Compound & Space group & Functional & Remark & Net magnetic moment [μB per formula unit] \\
\hline
AgOsBr6 & R-3 & r2SCAN+rVV10 & - & 0.00 \\
rock-salt ScAs & Fm-3m & r2SCAN+rVV10 & - & 0.00 \\
orthorhombic Sr$_2$MnO$_3$ & Immm, #71 & PBEsol+SOC & - & 3.41 \\
La3TiBi5 & P63/mcm & r2SCAN+rVV10 & - & 0.00 \\
In2W2O5 & P21/c & DFT (r2SCAN) & the magnetic order is undecided & 0.15 \\
hexagonal GdMg$_2$ & P6$_3$/mmc, #194 & DFT (r2SCAN) & - & 8.7 \\
rhombohedral Be$_4$GeSiSe$_4$ & R3m, #160 & DFT (r2SCAN) & - & 0.00 \\
Ni2O(PO4) & I41/amd & r2SCAN+U & - & 3.00 \\
rhombohedral MnPtH$_6$ & R-3, #148 & DFT (r2SCAN) & - & 0.00 \\
MnFeOS & R3m & DFT (LDA) & another spin order may be lower & 7.42 \\
monoclinic FeCo$_2$Rh & C2/m, #12 & DFT (PBEsol) & another spin order may be lower & 6.49 \\
rhombohedral BaNiTe$_2$O$_8$ & R-3, #148 & DFT (LDA) & another spin order may be lower & 2.00 \\
tetragonal BaPbTi$_2$O$_6$ & P4mm, #99 & DFT (r2SCAN) & - & 0.00 \\
tetragonal cesium tetrafluoromanganate(II) & I4/mmm, #139 & r2SCANh & - & 0.00 \\
orthorhombic Ba$_2$ThPd$_3$ & Immm, #71 & DFT (r2SCAN) & - & 0.00 \\
alpha-lithium gallate & - & DFT (r2SCAN) & - & 0.00 \\
orthorhombic Mg$_5$Co$_6$Al & Immm, #71 & PBEsol+SOC & doubtful: the result may owe much to the strain of another method's geometry; another spin order may be lower & 6.46 \\
monoclinic MnFe$_4$Pd$_{11}$ & Cm, #8 & DFT (r2SCAN) & another spin order may be lower & 20.51 \\
rhombohedral RbTl(IO$_3$)$_2$ & R3m, #160 & DFT (r2SCAN) & - & 0.00 \\
CeHIBr & P-3m1 & r2SCAN+rVV10 & - & 1.0 \\
Ni(NH3)2I2 & P2/m & r2SCAN+rVV10 & - & 0.00 \\
tetragonal HfGa$_2$ & I4$_1$/amd, #141 & DFT (r2SCAN) & - & 0.00 \\
calcium-ferrite-type CaGa$_2$O$_4$ & Pnma, #62 & DFT (r2SCAN) & - & 0.00 \\
orthorhombic TiReTc & Cmcm, #63 & DFT (PBEsol) & - & 0.00 \\